DFT results

a-In₂O₃, Ru replacing In (RuIn) by DFT-HSE06 (remark: this method failed its lab check; a learned potential made the glass; often metastable) → standard deviation over sites of the transition level above valence band (+1/0) 0.26 eV
a-SiN₁.₃₃₃, Cu replacing Si (CuSi) by DFT-HSE06 (remark: this method failed its lab check in oxides; a learned potential made the glass) → standard deviation over sites of the transition level above valence band (0/-1) 0.68 eV, standard deviation over sites of the transition level above valence band (-1/-2) 0.28 eV, standard deviation over sites of the transition level above valence band (-2/-3) 0.48 eV, standard deviation over sites of the transition level above valence band (0/-2) 0.43 eV